First-principles data

GGA-PBEsol run on Ag2ZnSn [Cmmm] finished: lowest zone-center optical phonon frequency (negative if imaginary) = 20.55 cm-1
r²SCAN+rVV10 run on BiIn2Se4 [P4/nnc] (remark: without LO-TO splitting) finished: highest optical phonon frequency at Γ = 245 cm-1